Simulation summary

## orthorhombic LaPdAs2 [No. 63], (010) surface, terminated by As over La
r²SCAN results
surface energy σ: 0.9 J/m2

## tetragonal Zr2NbRu [No. 123]
r²SCAN results
K0: 149 GPa

## tetragonal BeZnGe2As4 [No. 82], point defect Al_Be
HSE results
E(+/0) - E_VBM: 1.28 eV
E_CBM - E(+/0): 0.02 eV

## cubic Ag7Pt [No. 225]
GGA-PBEsol results
VRH Poisson's ratio: 0.350
aggregate compressional wave velocity VP: 4.069 km/s
transverse wave speed cT in a polycrystalline solid: 1.953 km/s
ΘD (elastic): 257.7 K

## monoclinic Rb3ZrS3 [No. 12]
r²SCAN+rVV10 results
atomic volume: 33 Å^3/atom

## monoclinic Ba2Cu2Cd2S5 [No. 12], point defect V_Cd
r²SCAN with HSE06 band edges results
number of singly occupied orbitals in the 0 charge state: 0.00
number of singly occupied orbitals in the -1 charge state: 1
number of singly occupied orbitals in the -2 charge state: 0.00

## cubic SrTiO3 [No. 221], point defect Fe_Sr
HSE results
remark: further charges may be stable; The perfect crystal gains by a distortion that a defect or a carrier set off in another calculation, so it is probably unstable at 0 K, and these numbers are for the undistorted form
E(2+/+) - E_VBM: 0.64 eV
E_CBM - E(2+/+): 2.70 eV
E(+/0) - E_VBM: 1.98 eV
E_CBM - E(+/0): 1.35 eV

## trigonal ScTiSnC [No. 164]
r²SCAN results
occupation n_5p per Sn atom: 2.9
occupied Sn 5p band center relative to the Fermi level: -3.00 eV
occupation n_2p per C atom: 3.4
occupied C 2p band center relative to the Fermi level: -2.91 eV

## orthorhombic RbNa2LiH4 [No. 63]
r²SCAN results
Na quadrupolar coupling magnitude: 0.114 MHz
highest NQR transition frequency for Na: 0.060 MHz
EFG tensor eigenvalue Vzz for Li: 0.115 ×10²¹ V/m²
asymmetry parameter of the electric field gradient at Li: 0.71
Li quadrupolar coupling magnitude: 0.111 MHz
highest NQR transition frequency for Li: 0.060 MHz

## monoclinic Na2Hf2ZrS6 [No. 12]
r²SCAN results
plasma frequency: 3.41 eV
vF,rms: 5.28 ×10⁵ m/s
product of electrical resistivity ρ and carrier mean free path λ: 22.7 ×10⁻¹⁶ Ω m²
lowest plasma frequency ωp: 0.93 eV
largest principal plasma frequency: 4.14 eV
ρ × λ (best axis): 15.4 ×10⁻¹⁶ Ω m²

## monoclinic NdTbCl3 [No. 12]
HSE results
remark: 4f levels left out
calculated Eg: 1.1 eV

## monoclinic Na5PaO5 [No. 12]
r²SCAN results
conduction-band effective mass: 0.71 m_0

## rhombohedral Y2MgTe3 [No. 167]
r²SCAN+rVV10 results
atomic volume: 29 Å^3/atom

## InGa7N7As [Pm], neutral N vacancy (site 3 of 7), 32-atom cell
HISS results
density of states N(E) averaged over approximately EF ± 0.4 eV: 0.096 states/eV per atom

## tetragonal TbBi2O4Br [No. 123], calculated at 600 K
r²SCAN results
ω at 50% κph accumulation: 53 cm-1
ω at 90% κph accumulation: 313 cm-1

## orthorhombic BaCa2(CO3)2F2 [No. 63], point defect O_F
r²SCAN with HSE06 band edges results
ZPL (e⁻ capture at q = 0): 4.41 eV
relaxation energy for electron capture in charge state 0: 1.66 eV
mean energy of the phonons coupled to electron capture by a center of charge 0: 44 meV
lower limit on the Huang–Rhys factor for electron capture by a center of charge 0: 37.6
PL peak position for radiative electron capture by the 0 charge state: 2.76 eV

## Fr2NaRuF6 [Fm-3m]
r²SCAN shifted to the HSE06 gap results
absorption coefficient at 589 nm from direct transitions: 0.00 per μm
theoretical maximum power conversion efficiency of a 0.5 μm thick solar cell from direct absorption: 0.1 %

## Na4Al3Ge3O12Br sodalite
r²SCAN results
remark: signs depend on the cell's orientation
ionic contribution to the electro-optic coefficient r41: -0.07 pm/V

## Si2Se3S [Cm], (100) surface, ending in 2 Se over 2 Si, from the bulk band edges
r²SCAN+rVV10 results
surface electron affinity (EA): 3.6 eV

## triclinic PdPtNi2Si4 [No. 1], P1 ordering, 67% unlike pairs
GGA-PBEsol results
atomic volume: 13 Å^3/atom

## hexagonal AcFe2H6 [No. 191]
r²SCAN results
atomic volume: 9 Å^3/atom

## trigonal NiGe4 [No. 152], (0001) in-plane biaxial strain of +2%
MS0 results
density of states N(E) averaged over approximately EF ± 0.4 eV: 0.378 states/eV per atom

## Ba3Ca3Cr2N8 [P212121]
r²SCAN results
distance to the convex hull: 0.0 meV per atom
cohesive energy Ec: 4.73 eV atom⁻¹
crystallographic density Dx: 4.61 g/cm³

## orthorhombic Sc2Ag3In3 [No. 47]
r²SCAN results
ρ × λ (worst axis): 14.1 ×10⁻¹⁶ Ω m²